formula	space group	case	method	remark	result
trigonal CdMgSSe	P3m1, No. 156	+1% biaxial strain parallel to (0001)	DFT-PBEsol	doubtful	one-third of the trace of the high-frequency dielectric tensor 5.503; directionally averaged long-wavelength refractive index 2.346
triclinic TiMg4N4	P-1, No. 2	-	DFT-r2SCAN	-	highest phonon frequency ω_max 823 1/cm; highest zone-center longitudinal optical phonon frequency 823 1/cm; average phonon frequency 401 1/cm; Debye temperature θD from the average phonon frequency 770 K; width of the largest phonon bandgap 0 1/cm; zero-point vibrational energy (ZPVE) 74.7 meV per atom
trigonal Sr2BO3Br	P-3m1, No. 164	-	DFT-r2SCAN	-	B0 54 GPa
Ti2W7	P-3m1	-	DFT-PBEsol	-	electronic density of states near the Fermi level (within about 0.2 eV) 0.726 states/eV per atom
monoclinic Ba5Pt2O11	C2/c, No. 15	-	DFT-r2SCAN	-	Pugh ratio (K/G) 2.45; longitudinal sound velocity vL 4.32 km s⁻¹; shear sound velocity 2.22 km s⁻¹; average acoustic velocity 2.49 km s⁻¹; Debye temp. 296 K; κph,min 0.78 W/(m K)
Ba2BiO4	C2	-	DFT-HSE06	-	calculated band gap 0.68 eV
FrTcF6	R-3m	-	DFT-r2SCAN	-	ab-plane hole mass 30 m0; hole effective mass along the c axis 26 m0
ZnPb4SeTe4	Imm2	-	DFT-HSE06	-	calculated minimum direct energy gap 1.090 eV